orthorhombic Ca2SiO4 (dicalcium silicate) [Pna21] by a learned potential, harmonic, at constant volume, on a structure that the potential relaxed and DFT didn't -> constant-volume heat capacity CV at 298 K (MLIP, harmonic approximation) 124.6 J/(mol K); vs measured: Ca2SiO4 (phase not stated): heat capacity 128.8 J/(mol K) (single crystal, 298 K)
tetragonal LiCu2P2 [I4/mmm], element: Li by a learned potential, harmonic, at constant volume, on a structure that the potential relaxed and DFT didn't -> constant-volume heat capacity CV at 298 K (MLIP, harmonic approximation) 112.5 J/(mol K)
triclinic Li3Fe5Mo2O10 [P-1] by PET-OMat, harmonic, at constant volume, on a structure that the potential relaxed and DFT didn't -> constant-volume heat capacity CV at 298 K (MLIP, harmonic approximation) 412 J/(mol K)
triclinic Mg5ScAl7Si5N18 [P1] by a learned potential, harmonic, at constant volume, on a structure that the potential relaxed and DFT didn't -> constant-volume heat capacity CV at 298 K (MLIP, harmonic approximation) 544 J/(mol K)